First-principles data

Formula  Symmetry  Case  Functional  Remark  Surface energy [J/m2]
LiPr2Ni2  P4/mbm  (100) surface, no spin  r2SCAN  perhaps lowered by a distortion  0.9
CaMgSi (calcium magnesium silicide)  Pnma, orthorhombic  (1 0 0) face  r2SCAN  -  0.9